Calculated properties

Q: What does r²SCAN+DMFT at 600 K give for MoBO3 (space group R-3c) (double counting: following, kelvin: 600)?
A: The magnetic-ion share of the DMFT DOS at the gap edge where that share is smaller (0 if gapless or if a wide band sets the gap) is 86 %.

Q: What does PBEsol+DMFT at 600 K with a fixed double counting give for cubic Mn$_{23}$B$_6$ (space group Fm$\bar{3}$m)?
A: The magnetic-ion share of the DMFT DOS at the gap edge where that share is smaller (0 if gapless or if a wide band sets the gap) is 0.00 % and the mean persistent Mn moment (DMFT) is 1.71 μB.

Task: estimate the PBEsol+DMFT at 600 K with U = 2 eV and J = 0.76 eV result for pyrophanite (MnTiO3) (space group R-3) (u: 2.0, j: 0.76, double counting: following, bands: pbesol, kelvin: 600).
Answer: magnetic-ion share of the DMFT DOS at the gap edge where that share is smaller (0 if gapless or if a wide band sets the gap) 11 %

Task: estimate the PBEsol+DMFT at 600 K with a fixed double counting result for MnFeRu2 (space group Pmm2) (double counting: fixed, bands: pbesol, kelvin: 600).
Answer: magnetic-ion share of the DMFT DOS at the gap edge where that share is smaller (0 if gapless or if a wide band sets the gap) 0.00 %